formula, space group, functional, result
Sc3Hf2AlRh6, "Immm, #71", r2SCAN+SOC, unit cell volume (24 atoms) 390.2 Å³; volume per atom 16.26 Å³
ScRe2BC, "Cmcm, #63", r2SCAN meta-GGA, cell volume (20 atoms) 250.8 Å³
Mg2CdWTe6, I4/m, DFT (PBEsol), volume of the unit cell (Z = 2) 587.8 Å³
Sr2SnS3, C2/m, SevenNet-l3i5 (machine-learned potential), unit-cell volume 658.4 Å³; number of formula units Z 4
Mg5B2, "P-6m2, #187", r2SCAN meta-GGA, unit cell volume 117.3 Å³; number of atoms in the cell 7
NaBaGdTe3, "Cmcm, #63", DFT (PBE), cell volume (Z = 4) 840.0 Å³
Co6NiTa2Sn2, "P3m1, #156", HSE06 hybrid DFT, conventional cell volume 146.9 Å³; number of formula units Z 1
Fe6CoGe, "R-3m, #166", r2SCAN+rVV10, conventional cell volume (hexagonal axes) 280.6 Å³; number of atoms in the cell 24; volume per atom 11.69 Å³
Ta6PtAl, "Pm-3, #200", DFT (PBE), unit cell volume (Z = 1) 140.3 Å³
HPbOI, Pnma, HSE06 hybrid DFT, cell volume V (Z = 4) 357.8 Å³; volume per atom 22.37 Å³
MnCuSi2, "P2_1, #4", DFT (PBEsol), volume of the unit cell (Z = 2) 91.93 Å³
RaF2, "Fm-3m, #225", r2SCAN+rVV10, volume of the unit cell (Z = 4) 256.7 Å³
U2BC, "Cmcm, #63", DFT (PBE), unit cell volume 230.4 Å³; number of formula units Z 4; volume per atom 14.40 Å³
Ta3Pt4C, "R-3, #148", r2SCAN meta-GGA, "cell volume V (hexagonal axes, 48 atoms) 721.4 Å³"
C4H4Br2CuN8O6, "P2_1/c, #14", r2SCAN+rVV10, volume of the conventional unit cell (Z = 2) 572.5 Å³
C3H3N3, "R-3c, #167", r2SCAN+rVV10, "volume of the conventional unit cell (hexagonal axes, 54 atoms) 530.8 Å³; volume per atom 9.830 Å³"